First-principles data

When Ag(111) on Li2SiO3(100) (lithium metasilicate structure) is calculated with r2SCAN+rVV10, the vertical distance across the interface is 2.58 Å.
When MnPaPu2O8 (space group P-1) is calculated with r2SCAN meta-GGA, the μ_Mn is 3.30 μ_B and the μ_Pa is 0.04 μ_B.